Calculated properties

formula  space group  theory  remark  result
thulium antimonide Tm5Sb3  No. 193  r²SCAN+rVV10  -  net non-4f magnetic moment 0.74 μB per formula unit; magnetisation excluding the 4f contribution 0.042 T; degree of spin polarisation at the Fermi energy in per cent (4f moments omitted) -7
cesium thulium manganese chloride CsTmMnCl6  No. 149  r²SCAN+U+rVV10  -  net non-4f magnetic moment 5 μB per formula unit; magnetisation excluding the 4f contribution 0.20 T
strontium holmium iridium oxide Sr2HoIrO6  No. 12  r2SCAN  4f levels left out  net non-4f magnetic moment 2 μB per formula unit; magnetisation excluding the 4f contribution 0.17 T; degree of spin polarisation at the Fermi energy in per cent (4f moments omitted) -100
Ho-Co-Sn compound HoCoSn  No. 62  r2SCAN  -  net non-4f magnetic moment 0.00 μB per formula unit